Simulation summary

According to optB88-vdW, AlIn3Sb2Bi2 [#42] (remark: doubtful: the cell and its end members may not have kept one structure) has an enthalpy of mixing ΔH_mix from the P4mm end members In2SbBi and Al2SbBi of 15.77 meV atom⁻¹.